Calculated properties

LDA run on orthorhombic Sc2AlN3 in Cmcm finished: volume of the unit cell = 241.9 Å³, number of formula units Z = 4